DFT results

Task: estimate the PBE result for Ge₂CdZnO₄ [No. 6].
Answer: unit cell volume (8 atoms) 124.3 Å³ and volume per atom 15.53 Å³

Q: What does PBEsol give for Al4AsSb3 [R3m]?
A: The unit cell volume (hexagonal axes) is 661.2 Å³, the number of formula units Z is 3 and the volume per atom is 27.55 Å³.

Q: What does revTPSS give for InScO₃ [No. 221]?
A: The unit cell volume is 65.92 Å³, the number of atoms in the cell is 5 and the volume per atom is 13.18 Å³.

Q: What does r2SCAN+rVV10 give for Zr₂HfNbSe₈ [No. 12]?
A: The unit cell volume (Z = 2) is 587.8 Å³ and the volume per atom is 24.49 Å³.

Task: estimate the r2SCAN result for SrRuO3 [P321].
Answer: unit cell volume (30 atoms) 425.4 Å³ and volume per atom 14.18 Å³

Task: estimate the Stillinger-Weber (force field) result for HgZnS₂ [No. 122].
Answer: unit cell volume 357.4 Å³, number of formula units Z 4 and volume per atom 22.34 Å³

Task: estimate the SevenNet-l3i5 (machine-learned potential) result for SnSiO4 [P2].
Answer: unit cell volume 285.6 Å³ and number of formula units Z 3

Q: What does r2SCAN give for KRbMnF5 [Pmmm]?
A: The unit cell volume (Z = 1) is 142.7 Å³.